First-principles data

## PaAu₂Al₂ (I4/mmm)
PBEsol results
magnetic moment per atom: 0.00 Bohr magnetons per atom

## AgBi₂Se₃Cl (P2₁/m)
PBE results
magnetic moment per atom: 0.00 Bohr magnetons per atom